{"formula": "monoclinic Zn7S3TeSe3", "sg": "Cm", "xc": "DFT-r2SCAN", "mean distance from Te to its 4 nearest neighbours [Å]": 2.588, "mean distance from Se to its 4 nearest neighbours [Å]": 2.446}